Simulation summary

When NaTcCl4 (P-1) is calculated with r2SCAN+rVV10, the hole effective mass mh* at 22° from the (100) normal is 2.6 m₀, the hole effective mass at 25° from the c* axis is 4.7 m₀ and the hole effective mass mh* at 17° from [010] is 19 m₀.
We ran DFT (r2SCAN) on LuSeF (Pnma) and found that its hole effective mass along [010] is 0.34 m₀, its effective hole mass parallel to a is 1.1 m₀ and its hole effective mass along c is 2.7 m₀.
We ran DFT (r2SCAN) on K2Sb4O11 (C2/m) and found that its hole effective mass along [010] is 6.7 m₀, its hole effective mass at 29° from the c* axis is 11 m₀ and its hole mass 9° off [10−1] is 38 m₀.
We ran r2SCAN+rVV10 on ZrSe2S (P2_1/m) and found that its hole effective mass along [010] is 0.20 m₀, its hole mass 22° off [10−1] is 2.3 m₀ and its hole mass 10° off [101] is 4.4 m₀.
We ran DFT (r2SCAN) on TbCu(SO4)(OH)3 (Pnma) and found that its hole effective mass along [010] is 1.9 m₀ and its hole effective mass along c is 2.9 m₀.
We ran DFT (r2SCAN) on Ca2GeSiN4 (I-4) and found that its in-plane (ab) hole effective mass is 2.4 m₀ and its hole effective mass along c is 1.3 m₀.
When β-beryllium dichloride is calculated with DFT (r2SCAN), the in-plane (ab) hole effective mass is 6.3 m₀ and the hole effective mass along c is 36 m₀.
When Cs2CdBr4 (caesium tetrabromocadmate) (Pnma) is calculated with r2SCAN+rVV10, the hole effective mass along [010] is 0.50 m₀, the hole effective mass along c is 12 m₀ and the effective hole mass parallel to a is 14 m₀.
We ran r2SCAN+rVV10 on Rb2YNpS4 (P2/m) and found that its hole effective mass mh* at 4° from [100] is 3.9 m₀, its hole effective mass along [010] is 12 m₀ and its hole effective mass at 4° from the c* axis is 30 m₀.
We ran DFT (r2SCAN) on Sm3NS3 (Pnma) and found that its hole effective mass along c is 0.85 m₀, its hole effective mass along [010] is 2.4 m₀ and its effective hole mass parallel to a is 2.6 m₀.
When Cs2PbS2 (P2_1/c) is calculated with r2SCAN+rVV10, the hole effective mass mh* at 6° from [001] is 2.7 m₀, the hole effective mass along [010] is 3.0 m₀ and the hole effective mass mh* at 6° from the (100) normal is 4.5 m₀.
We ran DFT (r2SCAN) on Y2IrO6 (P4_2/mnm) and found that its in-plane (ab) hole effective mass is 1.6 m₀ and its hole effective mass along c is 4.2 m₀.
When Mn2PtBr8 (C2/m) is calculated with r2SCAN+U+rVV10, the effective mass of holes in the [101] direction is 2.8 m₀, the hole effective mass mh* at 26° from [001] is 4.5 m₀ and the hole effective mass along [010] is 6.3 m₀.
When RhSi3P3 (P2_1) is calculated with DFT (r2SCAN), the hole effective mass along [010] is 0.37 m₀, the hole effective mass mh* at 12° from [100] is 1.3 m₀ and the hole effective mass at 12° from the c* axis is 2.4 m₀.
We ran r2SCAN+rVV10 on Ca3AsP (P2_1/c) and found that its hole effective mass along [010] is 0.43 m₀, its hole effective mass mh* at 3° from the (100) normal is 2.6 m₀ and its hole effective mass mh* at 3° from [001] is 3.8 m₀.
We ran DFT (r2SCAN) on AgZn2InS4 (I-42m) and found that its in-plane (ab) hole effective mass is 0.79 m₀ and its hole effective mass along c is 1.0 m₀.
We ran r2SCAN+rVV10 on chalcopyrite lithium selenoindate and found that its in-plane (ab) hole effective mass is 0.96 m₀ and its hole effective mass along c is 0.89 m₀.
When Cs2SrCaAs2 (P-4m2) is calculated with r2SCAN+rVV10, the in-plane (ab) hole effective mass is 3.2 m₀ and the hole effective mass along c is 0.67 m₀.
When KSrVO4 (potassium strontium orthovanadate) (Pnma) is calculated with DFT (r2SCAN), the hole effective mass along [010] is 1.9 m₀, the hole effective mass along c is 2.1 m₀ and the effective hole mass parallel to a is 10 m₀.
When RaRu2O6 (P-31m) is calculated with DFT (r2SCAN), the in-plane (ab) hole effective mass is 0.89 m₀ and the hole effective mass along c is 3.3 m₀.
When BaSr2In2O6 (I4/mmm) is calculated with DFT (r2SCAN), the in-plane (ab) hole effective mass is 0.63 m₀.
We ran r2SCAN+rVV10 on InIrSe3 (R-3) and found that its in-plane (ab) hole effective mass is 0.79 m₀ and its hole effective mass along c is 3.0 m₀.
When PmPuBr5 (P2_1/m) is calculated with r2SCAN+rVV10, the hole effective mass along [010] is 4.3 m₀, the mh* normal to the bc plane is 13 m₀ and the hole effective mass along c is 28 m₀.
When C14H8CuN6O2 (P-1) is calculated with r2SCAN+rVV10, the hole mass 3° off [1−10] is 2.6 m₀ and the hole mass 25° off [110] is 35 m₀.